compound; space group; theory; result
D019 Mg3Y; P63/mmc, No. 194; r²SCAN; "principal component of the electric field gradient at the yttrium site 3.59 ×10²¹ V/m²; EFG asymmetry parameter η at the Y site 0.02; principal component of the electric field gradient at the magnesium site 0.76 ×10²¹ V/m²; EFG asymmetry parameter η at the Mg site 0.95; absolute value of the nuclear quadrupole coupling constant of magnesium 3.65 MHz; frequency of the uppermost Mg NQR line 0.973 MHz"
InCuBaS3; Cmcm, No. 63; r²SCAN; "principal component of the electric field gradient at the barium site -3.52 ×10²¹ V/m²; EFG asymmetry parameter η at the Ba site 0.52; absolute value of the nuclear quadrupole coupling constant of barium 20.1 MHz; frequency of the uppermost Ba NQR line 10.5 MHz; principal component of the electric field gradient at the copper site -1.90 ×10²¹ V/m²; EFG asymmetry parameter η at the Cu site 0.54"
Al3Ag2IrZrHf2; Amm2, No. 38; r²SCAN; "principal component of the electric field gradient at the hafnium site -9.78 ×10²¹ V/m²; absolute value of the nuclear quadrupole coupling constant of hafnium 797 MHz; frequency of the uppermost Hf NQR line 169 MHz; principal component of the electric field gradient at the zirconium site -4.11 ×10²¹ V/m²; EFG asymmetry parameter η at the Zr site 0.00"
TiNi14Si; P4/mmm; r²SCAN; "principal component of the electric field gradient at the titanium site -1.44 ×10²¹ V/m²; EFG asymmetry parameter η at the Ti site 0.00; absolute value of the nuclear quadrupole coupling constant of titanium 8.62 MHz; frequency of the uppermost Ti NQR line 1.85 MHz; principal component of the electric field gradient at the silicon site -0.29 ×10²¹ V/m²; EFG asymmetry parameter η at the Si site 0.00"
Ga4CuPd3Y2; P-4m2, No. 115; r²SCAN; "principal component of the electric field gradient at the yttrium site 3.99 ×10²¹ V/m²; EFG asymmetry parameter η at the Y site 0.08; principal component of the electric field gradient at the copper site 0.92 ×10²¹ V/m²; EFG asymmetry parameter η at the Cu site 0.00; absolute value of the nuclear quadrupole coupling constant of copper 4.89 MHz; frequency of the uppermost Cu NQR line 2.44 MHz"
EuN2H6Cl2; C2/m, No. 12; r²SCAN+rVV10; "principal component of the electric field gradient at the europium site -13.1 ×10²¹ V/m²; EFG asymmetry parameter η at the Eu site 0.55; absolute value of the nuclear quadrupole coupling constant of europium 287 MHz; frequency of the uppermost Eu NQR line 81.7 MHz; principal component of the electric field gradient at the nitrogen site -7.11 ×10²¹ V/m²; EFG asymmetry parameter η at the N site 0.04"
CuCa6N; C2/m, No. 12; r²SCAN+rVV10; "principal component of the electric field gradient at the copper site 2.50 ×10²¹ V/m²; EFG asymmetry parameter η at the Cu site 0.33; absolute value of the nuclear quadrupole coupling constant of copper 13.3 MHz; frequency of the uppermost Cu NQR line 6.78 MHz; principal component of the electric field gradient at the nitrogen site 0.39 ×10²¹ V/m²; EFG asymmetry parameter η at the N site 0.75"
TlNiMnSe3; P21/m; r²SCAN; "principal component of the electric field gradient at the thallium site -6.28 ×10²¹ V/m²; EFG asymmetry parameter η at the Tl site 0.99; principal component of the electric field gradient at the nickel site 1.10 ×10²¹ V/m²; EFG asymmetry parameter η at the Ni site 0.55; absolute value of the nuclear quadrupole coupling constant of nickel 4.32 MHz; frequency of the uppermost Ni NQR line 2.27 MHz"
KCaHF2; P4/mmm; r²SCAN; "principal component of the electric field gradient at the fluorine site 0.37 ×10²¹ V/m²; EFG asymmetry parameter η at the F site 0.66"
InAg5Eu; Pnma, No. 62; r²SCAN; "principal component of the electric field gradient at the europium site 1.48 ×10²¹ V/m²; EFG asymmetry parameter η at the Eu site 0.11; absolute value of the nuclear quadrupole coupling constant of europium 32.3 MHz; frequency of the uppermost Eu NQR line 9.67 MHz; principal component of the electric field gradient at the indium site -5.32 ×10²¹ V/m²; EFG asymmetry parameter η at the In site 0.52"
CuNi4N; C2/c, No. 15; r²SCAN; "principal component of the electric field gradient at the copper site 0.68 ×10²¹ V/m²; EFG asymmetry parameter η at the Cu site 0.11; absolute value of the nuclear quadrupole coupling constant of copper 3.63 MHz; frequency of the uppermost Cu NQR line 1.82 MHz; principal component of the electric field gradient at the nitrogen site -0.80 ×10²¹ V/m²; EFG asymmetry parameter η at the N site 0.67"
GaPt9Y3B2; P-3m1, No. 164; r²SCAN; "principal component of the electric field gradient at the gallium site -10.2 ×10²¹ V/m²; EFG asymmetry parameter η at the Ga site 0.00; absolute value of the nuclear quadrupole coupling constant of gallium 42.0 MHz; frequency of the uppermost Ga NQR line 21.0 MHz; principal component of the electric field gradient at the boron site -0.23 ×10²¹ V/m²; EFG asymmetry parameter η at the B site 0.00"
Sn2Mn2Sc; I4/mmm, No. 139; r²SCAN; "principal component of the electric field gradient at the scandium site -0.34 ×10²¹ V/m²; EFG asymmetry parameter η at the Sc site 0.00; absolute value of the nuclear quadrupole coupling constant of scandium 1.82 MHz; frequency of the uppermost Sc NQR line 0.390 MHz; principal component of the electric field gradient at the manganese site -0.43 ×10²¹ V/m²; EFG asymmetry parameter η at the Mn site 0.00"
RbZrP2Se7; C2; r²SCAN+rVV10; "principal component of the electric field gradient at the rubidium site 1.95 ×10²¹ V/m²; EFG asymmetry parameter η at the Rb site 0.95; absolute value of the nuclear quadrupole coupling constant of rubidium 6.29 MHz; frequency of the uppermost Rb NQR line 3.58 MHz; principal component of the electric field gradient at the zirconium site -7.49 ×10²¹ V/m²; EFG asymmetry parameter η at the Zr site 0.17"
Al2NiYb; Cmcm, No. 63; r²SCAN; "principal component of the electric field gradient at the nickel site -1.73 ×10²¹ V/m²; EFG asymmetry parameter η at the Ni site 0.39; absolute value of the nuclear quadrupole coupling constant of nickel 6.77 MHz; frequency of the uppermost Ni NQR line 3.47 MHz; principal component of the electric field gradient at the aluminum site 2.24 ×10²¹ V/m²; EFG asymmetry parameter η at the Al site 0.19"
K3AgMn2Br9; P-3m1; r²SCAN+U+rVV10; "principal component of the electric field gradient at the silver site -0.09 ×10²¹ V/m²; EFG asymmetry parameter η at the Ag site 0.00; principal component of the electric field gradient at the manganese site 0.08 ×10²¹ V/m²; EFG asymmetry parameter η at the Mn site 0.00; absolute value of the nuclear quadrupole coupling constant of manganese 0.671 MHz; frequency of the uppermost Mn NQR line 0.201 MHz"
TiNbPd2; Pmmm; r²SCAN; "principal component of the electric field gradient at the titanium site -1.46 ×10²¹ V/m²; EFG asymmetry parameter η at the Ti site 0.51; absolute value of the nuclear quadrupole coupling constant of titanium 8.70 MHz; frequency of the uppermost Ti NQR line 1.81 MHz; principal component of the electric field gradient at the niobium site 1.62 ×10²¹ V/m²; EFG asymmetry parameter η at the Nb site 0.40"
Al6Ga12Mg; R-3, No. 148; r²SCAN; "principal component of the electric field gradient at the magnesium site -0.01 ×10²¹ V/m²; principal component of the electric field gradient at the aluminum site 0.44 ×10²¹ V/m²; EFG asymmetry parameter η at the Al site 0.40; absolute value of the nuclear quadrupole coupling constant of aluminum 1.56 MHz; frequency of the uppermost Al NQR line 0.454 MHz"
Fe4Ge; I4/m, No. 87; r²SCAN; "principal component of the electric field gradient at the iron site -3.69 ×10²¹ V/m²; EFG asymmetry parameter η at the Fe site 0.79; principal component of the electric field gradient at the germanium site 4.13 ×10²¹ V/m²; EFG asymmetry parameter η at the Ge site 0.00; absolute value of the nuclear quadrupole coupling constant of germanium 19.6 MHz; frequency of the uppermost Ge NQR line 3.27 MHz"
Ba2Pd; I41/amd; r²SCAN; "principal component of the electric field gradient at the barium site 6.26 ×10²¹ V/m²; EFG asymmetry parameter η at the Ba site 0.97; absolute value of the nuclear quadrupole coupling constant of barium 35.7 MHz; frequency of the uppermost Ba NQR line 20.5 MHz; principal component of the electric field gradient at the palladium site 0.48 ×10²¹ V/m²; EFG asymmetry parameter η at the Pd site 0.00"
Ag2InAl; C2/m; r²SCAN; "principal component of the electric field gradient at the aluminum site 2.45 ×10²¹ V/m²; EFG asymmetry parameter η at the Al site 0.88; absolute value of the nuclear quadrupole coupling constant of aluminum 8.68 MHz; frequency of the uppermost Al NQR line 2.34 MHz"
Co2AsO4Cl; P21/m, No. 11; r²SCAN+U; "principal component of the electric field gradient at the arsenic site -6.42 ×10²¹ V/m²; EFG asymmetry parameter η at the As site 0.47; absolute value of the nuclear quadrupole coupling constant of arsenic 48.2 MHz; frequency of the uppermost As NQR line 25.0 MHz; principal component of the electric field gradient at the chlorine site 6.05 ×10²¹ V/m²; EFG asymmetry parameter η at the Cl site 0.50"
CaLi2GeSe4; I-42m, No. 121; r²SCAN; "principal component of the electric field gradient at the lithium site 0.189 ×10²¹ V/m²; EFG asymmetry parameter η at the Li site 0.00; absolute value of the nuclear quadrupole coupling constant of lithium 0.183 MHz; frequency of the uppermost Li NQR line 0.091 MHz; principal component of the electric field gradient at the calcium site -0.65 ×10²¹ V/m²; EFG asymmetry parameter η at the Ca site 0.00"
Ag2ICl2; Immm; r²SCAN+rVV10; "principal component of the electric field gradient at the chlorine site -2.74 ×10²¹ V/m²; EFG asymmetry parameter η at the Cl site 0.77; absolute value of the nuclear quadrupole coupling constant of chlorine 5.41 MHz; frequency of the uppermost Cl NQR line 2.96 MHz"